crystal	symmetry	functional	states at Fermi level with spin-orbit coupling [per eV per atom]
SnNbS2	P-6m2	r²SCAN	0.26
Hf4AuGeC2	P-6m2	r²SCAN	0.40
Zr2TeSe3	C2/m	r²SCAN+rVV10	0.03
Nb2NiTe5	Cmcm	r²SCAN+rVV10	0.27